Simulation summary

| crystal | symmetry | theory | result |
|---|---|---|---|
| Sr3In4Ge4 | Immm | DFT (r2SCAN) | EFG tensor eigenvalue V<sub>zz</sub> for In -4.27 ×10²¹ V/m²; η of the EFG at In 0.05; magnitude of e²qQ/h at the In site 79.6 MHz; frequency of the uppermost In NQR line 13.3 MHz |
| Fr<sub>4</sub>O<sub>4</sub>Ru | I4/m | r2SCAN+rVV10 | EFG tensor eigenvalue V<sub>zz</sub> for Fr 23.0 ×10²¹ V/m²; η of the EFG at Fr 0.24; EFG tensor eigenvalue V<sub>zz</sub> for Ru 0.52 ×10²¹ V/m²; η of the EFG at Ru 0.00; magnitude of e²qQ/h at the Ru site 5.83 MHz; frequency of the uppermost Ru NQR line 1.75 MHz |
| AlBBaF<sub>2</sub>O<sub>3</sub> | P-62c | DFT (r2SCAN) | EFG tensor eigenvalue V<sub>zz</sub> for Ba -2.54 ×10²¹ V/m²; η of the EFG at Ba 0.00; magnitude of e²qQ/h at the Ba site 14.5 MHz; frequency of the uppermost Ba NQR line 7.25 MHz; EFG tensor eigenvalue V<sub>zz</sub> for Al 1.55 ×10²¹ V/m²; η of the EFG at Al 0.00 |
| AlFe<sub>2</sub>GaHf<sub>2</sub>Ir<sub>2</sub> | P-4m2 | DFT (r2SCAN) | EFG tensor eigenvalue V<sub>zz</sub> for Fe 0.084 ×10²¹ V/m²; η of the EFG at Fe 0.92; EFG tensor eigenvalue V<sub>zz</sub> for Ga 0.11 ×10²¹ V/m²; η of the EFG at Ga 0.00; magnitude of e²qQ/h at the Ga site 0.453 MHz; frequency of the uppermost Ga NQR line 0.227 MHz |